With HSE06 hybrid DFT, we obtain for cubic SiAs2 a unit cell volume of 218.8 Å³ and a number of atoms in the cell of 12.
With DFT-LDA, we obtain for MgCu2GeTe4 (I-42m, #121) a unit-cell volume of 434.5 Å³ and a number of formula units Z of 2.
Calculations on Na2GeSi3P6 (C2, #5) with HSE06 hybrid DFT yield a volume of the conventional unit cell of 2045 Å³, a number of atoms in the cell of 96 and a volume per atom of 21.30 Å³.
Calculations on V5Ge2Si (I4/mcm) with r2SCAN meta-GGA yield a unit cell volume of 429.8 Å³, a number of atoms in the cell of 32 and a volume per atom of 13.43 Å³.
Calculations on MgInGaO4 (Imma, #74) with r2SCAN meta-GGA yield a volume of the unit cell of 316.4 Å³ and a number of formula units Z of 4.
With r2SCAN meta-GGA, we obtain for SrMg2Ge2 (I4/mmm, #139) a conventional cell volume of 233.7 Å³ and a number of formula units Z of 2.
With r2SCAN+rVV10, we obtain for W4O6I5Br3 (P1, #1) a unit cell volume of 445.9 Å³ and a number of formula units Z of 1.
With DFT (PBE), we obtain for cubic K2Sn2O3 a volume of the conventional unit cell (Z = 4) of 617.7 Å³.